Simulation summary

When monoclinic scandium orthotantalate (P2_1, No. 4) is calculated with LDA, the conventional cell volume (Z = 2) is 125.7 Å³ and the volume per atom is 10.47 Å³. We ran PBEsol on trigonal Ge5SnS5Se (P3m1, No. 156) and found that its cell volume V is 244.9 Å³, its number of atoms in the cell is 12 and its volume per atom is 20.41 Å³. When rhombohedral In3Al2P3Sb2 (R3m, No. 160) is calculated with r2SCAN+D3(BJ), the cell volume (hexagonal axes) is 801.4 Å³, the number of atoms in the cell is 30 and the volume per atom is 26.71 Å³. When tetragonal W2MoPd (P4/nmm, No. 129) is calculated with r²SCAN, the unit cell volume is 124.2 Å³ and the number of formula units Z is 2. We ran MS-B86bl on SrRuGa (P4/nmm) and found that its cell volume V is 145.6 Å³ and its number of formula units Z is 2. We ran PBEsol on hexagonal Nb2CO (P-6m2, No. 187) and found that its unit cell volume is 44.45 Å³ and its number of formula units Z is 1. When trigonal Sr2YS3 (P-3m1, No. 164) is calculated with r2SCAN+rVV10, the unit-cell volume (6 atoms) is 147.7 Å³. We ran r2SCAN+rVV10 on monoclinic Pd5Te8Se2 (Cm, No. 8) and found that its unit cell volume is 705.9 Å³ and its number of atoms in the cell is 30. We ran WC on orthorhombic RbC (Immm, No. 71) and found that its volume of the unit cell (Z = 4) is 234.8 Å³. When Pd3Si (Pnma) is calculated with HSE06+D3, the unit-cell volume is 220.2 Å³ and the number of atoms in the cell is 16. We ran r2SCAN+U on NiReO4 (I41md) and found that its cell volume V is 254.6 Å³ and its number of atoms in the cell is 24. We ran r²SCAN on tetragonal SrPdS2 (I4_1/amd, No. 141) and found that its volume of the unit cell (Z = 8) is 681.0 Å³. When BaHfZn4 (P6/mmm) is calculated with r²SCAN, the unit cell volume is 131.2 Å³ and the number of atoms in the cell is 6. We ran SevenNet-l3i5 (machine-learned potential) on TaAsP (P2/m) and found that its conventional cell volume (Z = 4) is 206.6 Å³. We ran r2SCAN+rVV10 on monoclinic Ag4TeS (P2_1, No. 4) and found that its unit cell volume (12 atoms) is 250.0 Å³. We ran optB86b-vdW on rhombohedral BaSrF2 (R-3m, No. 166) and found that its volume of the unit cell (hexagonal axes, 12 atoms) is 335.9 Å³. We ran PET-OMat-S (machine-learned potential) on monoclinic zirconium(IV) selenide (P2_1/c, No. 14) and found that its volume of the conventional unit cell (12 atoms) is 290.6 Å³. When half-Heusler LiMgP (F-43m, No. 216) is calculated with r2SCANh, the cell volume (Z = 4) is 214.1 Å³. When monoclinic Si3CGe2 (Cm, No. 8) is calculated with vdW-DF-cx, the volume of the conventional unit cell is 421.4 Å³ and the number of formula units Z is 4. When tetragonal SnZnO2 (P4mm, No. 99) is calculated with optB88-vdW, the cell volume (4 atoms) is 66.46 Å³ and the volume per atom is 16.62 Å³. When rutile (titanium(IV) oxide) is calculated with PBE, the cell volume V is 64.24 Å³ and the number of atoms in the cell is 6. When monoclinic Cd2MgHgS2Se2 (Pm, No. 6) is calculated with PBEsol, the volume of the unit cell is 208.7 Å³ and the number of atoms in the cell is 8. We ran r²SCAN on SbNO (I212121) and found that its volume of the unit cell (Z = 4) is 240.2 Å³ and its volume per atom is 20.01 Å³. When rhombohedral Ni5O8 (R-3m, No. 166) is calculated with HSE06, the unit cell volume (hexagonal axes) is 399.0 Å³ and the number of atoms in the cell is 39. We ran r2SCAN+rVV10 on Mg5ZnAs4 (Pm) and found that its unit cell volume is 204.4 Å³, its number of formula units Z is 1 and its volume per atom is 20.44 Å³. We ran r²SCAN on Nb4GeC3 (P-43m) and found that its volume of the unit cell is 130.3 Å³, its number of formula units Z is 1 and its volume per atom is 16.29 Å³. We ran r²SCAN on BeSnAs2 (Pna21) and found that its cell volume (16 atoms) is 356.2 Å³ and its volume per atom is 22.26 Å³. We ran PET-OMat-S (machine-learned potential) on K2NaFeBr6 (Fm-3m) (remark: not the ground state) and found that its volume of the unit cell (Z = 4) is 1297 Å³. When triclinic C10H10Cl2CdN6O2 (P-1, No. 2) is calculated with r2SCAN+D3(BJ), the unit cell volume is 329.2 Å³ and the number of atoms in the cell is 31. We ran PBEsol on monoclinic Al2GeSi (Cm, No. 8) and found that its unit cell volume is 137.7 Å³ and its number of formula units Z is 2. When hexagonal GaSi3N5 (P6_3/m, No. 176) is calculated with r²SCAN, the unit cell volume (54 atoms) is 571.3 Å³. We ran r²SCAN on rhombohedral Zn2AuInO4 (R3m, No. 160) and found that its cell volume V (hexagonal axes, 24 atoms) is 317.3 Å³ and its volume per atom is 13.22 Å³.